monoclinic CsRbSc₆In₆(NO₂)₂F₄₀ (Pm)
functional: GW (G0W0 from r²SCAN)
calculated bandgap: 7.91 eV

rhombohedral BaSr₂(PO₄)₂ (R-3m), holes
functional: HSE06 + spin-orbit coupling
peak τ-scaled power factor σS²/τ at 300 K: 22 ×10¹⁰ W/(m K² s)
peak τ-scaled power factor σS²/τ at 600 K: 25 ×10¹⁰ W/(m K² s)
peak τ-scaled power factor σS²/τ at 900 K: 25 ×10¹⁰ W/(m K² s)

MgCaPt2Al2 (P-3m1)
functional: DFT (r2SCAN)
density of states within about 0.2 eV of the Fermi energy: 0.376 states/eV per atom
Drude plasma energy ħω_p averaged over directions: 5.845 eV
ħω_p,ab: 6.515 eV
c-axis Drude plasma frequency: 4.196 eV
ρ0λ averaged over transport directions: 11.99 10⁻¹⁶ Ω m²
resistivity–mean free path product in the basal plane: 10.26 10⁻¹⁶ Ω m²

CuZnSe2 (Cm)
functional: DFT (r2SCAN)
DOS at the Fermi level: 0.52 per eV per atom